a fit to the RPA's screening (on r²SCAN's bands) run on tetragonal GaLiS2 (I-42d) finished: inverse range of the screening = 1.22 Å⁻¹
r2SCAN run on tetragonal Ag12Ca (I4/mmm) finished: unscreened plasma energy of free electrons = 6.70 eV, least unscreened plasma energy over polarisations = 6.42 eV, lowest plasmon = 7.38 eV, plasmonic quality −ε1/ε2 at 633 nm = 4.4, sunlight absorbed by an opaque piece = 13 %, daylight through a 10 nm film = 52 %
r²SCAN+rVV10 run on Gd2ICl5 (Pm) finished: formation energy = -2.48 eV per atom
r²SCAN+rVV10 run on monoclinic (NH3OH)2C4O4N10·H2O (P21) finished: depth of the self-trapped hole's level = 1.96 eV, hole self-trapping energy = 0.91 eV
r²SCAN+U shifted to the HSE06 gap run on LuCoO3 perovskite (Pnma) finished: refractive index at long wavelengths = 2.36, electronic permittivity = 5.55, refractive index at 589 nm = 2.47, birefringence at long wavelengths = 0.047, birefringence at 589 nm = 0.061, Abbe number = 14
r2SCAN run on monoclinic Sc4As2TeSe (P2/m) finished: electrons per atom (filled shells, Sc 3d) = 1.9, band centre from the Fermi level (filled shells, Sc 3d) = -3.07 eV, electrons per atom (filled shells, As 4s) = 1.6, band centre from the Fermi level (filled shells, As 4s) = -11.61 eV, electrons per atom (filled shells, As 4p) = 4.1, band centre from the Fermi level (filled shells, As 4p) = -3.50 eV
r2SCAN run on orthorhombic SnAuMg3 (Pmma) finished: unscreened plasma energy of free electrons = 6.88 eV, least unscreened plasma energy over polarisations = 5.17 eV, lowest plasmon = 11.01 eV, plasmonic quality −ε1/ε2 at 633 nm = 0.44, sunlight absorbed by an opaque piece = 24 %, daylight through a 10 nm film = 15 %
r2SCAN run on orthorhombic Zn2Mg9Ca3 (Immm) finished: states at the Fermi level = 0.55 per eV per atom